First-principles data

1. Ga2GeNi3 [Pmma, #51]: DFT (r2SCAN) unit-cell volume 166.1 Å³, number of formula units Z 2, volume per atom 13.84 Å³
2. face-centered cubic ruthenium: DFT-PBE unit-cell volume (4 atoms) 55.42 Å³
3. CuGaO4Si [C2/m, #12]: DFT-PBEsol unit-cell volume 285.1 Å³, number of formula units Z 4, volume per atom 10.18 Å³
4. As3Li4PSr4 [Pm, #6]: PET-OMat-S (machine-learned potential) unit-cell volume (12 atoms) 277.6 Å³
5. B4GeZn [Pmmm, #47]: DFT-PBEsol unit-cell volume (Z = 1) 56.91 Å³, volume per atom 9.486 Å³
6. Li2Mg [Cmcm, #63]: SevenNet-l3i5 (machine-learned potential) unit-cell volume (12 atoms) 246.0 Å³
7. As2Cs4CuIn [C2/m, #12]: DFT (r2SCAN) unit-cell volume (16 atoms) 587.3 Å³
8. CoNiCuSn2 [P3m1]: DFT-PBEsol unit-cell volume 76.77 Å³, number of formula units Z 1